O vacancy in RbDyO2 (space group R-3m) (in the growth that favours it most) was studied in r²SCAN with HSE06 band edges (remark: further charges may be stable), where its formation energy with Fermi level at valence band top (charge +2) equals -4.01 eV, its formation energy with Fermi level at valence band top (charge +1) equals -1.34 eV and its formation energy with Fermi level at valence band top (charge 0) equals 2.87 eV.
Fm-3m K2O(111)/I4/mmm BaO2(001) was studied in r²SCAN+rVV10, where its work of separation equals 0.35 J/m², its shortest distance across equals 2.57 Å and its interface dipole equals -0.16 eV.
Within DFT (r2SCAN), monoclinic HfNb5C6 (space group No. 12) is found to have a shear modulus of 210 GPa, a Young's modulus of 512 GPa, a Poisson ratio of 0.22, a density of 8.66 g/cm³, a hydrostatic bulk modulus of 301 GPa and a universal anisotropy index of 0.15.
Within DD-RSH-CAM, a vacant S site in orthorhombic Hg2ZnS3 (space group No. 36) (8b position, fractional coordinates 0.16, 0.18, 0.39) is found to have a transition level above valence band (+2/0) of 1.13 eV and a transition level below conduction band (+2/0) of 0.46 eV.
Sr4SeS3 (space group C2/m) was studied in hybrid DFT (HSE06), where its theoretical band gap equals 3.27 eV.
Within DFT (r2SCAN), Tm2Ni3B6 (space group Cmmm) (remark: metallic, and in good metals electrons carry most of the heat) is found to have a bulk over shear modulus of 1.35, a longitudinal sound speed of 6.87 km/s, a transverse sound speed of 4.20 km/s, a mean sound speed of 4.63 km/s, a Debye temperature of 637 K and a minimum lattice thermal conductivity of 1.8 W/(m K).
Within hybrid DFT (HSE06), the H–vacancy complex (H(i)–Va(Y)) in cubic Y2O3 (space group No. 206) is found to have a net spin moment (charge -2) of 0 μB and a net spin moment (charge -4) of 0 μB.
monoclinic Na2Cu2S3 (space group No. 12) was studied in DFT (r2SCAN), where its volume equals 18.0 Å³/atom.
tetragonal Ag2CuTaTe4 (space group No. 111) was studied in r²SCAN+rVV10, where its rms displacement along one axis at 298 K (Ag) equals 0.150 Å, its rms displacement along one axis at 298 K (Cu) equals 0.135 Å, its rms displacement along one axis at 298 K (Ta) equals 0.102 Å and its rms displacement along one axis at 298 K (Te) equals 0.126 Å.
The (11-20) surface of Ru3OsSi4 (space group R-3m) was studied in DFT (r2SCAN), where its surface energy equals 1.75 J/m2.
Within SOGGA11, a neutral vacant Zn site (site 1 of 3) in orthorhombic Sr4Zn3Ge (space group No. 25) (32-atom host supercell) is found to have a density of states within about 0.4 eV of the Fermi level of 0.718 states/eV per atom.
Co4Ru5 (space group I4/mmm) (+1% uniaxial strain along [110]) was studied in DFT (r2SCAN), where its mean transverse strain equals -0.299 %.